First-principles data

## CsGeF5 in C222_1
DFT-PBE results
total moment μ_tot: 0.00 μB per formula unit

## Sc3Co6Ga5 intermetallic in Pmmn
DFT-PBE results
net magnetic moment: 0.31 μB per formula unit

## Lu2O2Te in I4/mmm
r2SCAN+rVV10 results
magnetic moment: 0.00 μB per formula unit

## Cr2O3 (chromium oxide) in R-3c
r2SCAN+rVV10 results
total magnetization per formula unit: 0.00 μB